DFT results

formula, symmetry, theory, result
MgHf2Zr3, "P4/mmm, no. 123", r2SCAN meta-GGA, average net Bader charge per Mg atom 0.98 e; average net Bader charge per Hf atom -0.15 e; average net Bader charge per Zr atom -0.23 e
Y4AsTe2S, "P2/m, no. 10", r2SCAN+rVV10, average net Bader charge per Y atom 1.69 e; average net Bader charge per As atom -2.08 e; average net Bader charge per Te atom -1.45 e; average net Bader charge per S atom -1.80 e
HfNbNi14, "P4/mmm, no. 123", r2SCAN meta-GGA, average net Bader charge per Hf atom 1.59 e; average net Bader charge per Nb atom 1.27 e; average net Bader charge per Ni atom -0.20 e
Y2BiSb, "R-3m, no. 166", r2SCAN+rVV10, average net Bader charge per Y atom 1.72 e; average net Bader charge per Bi atom -1.67 e; average net Bader charge per Sb atom -1.77 e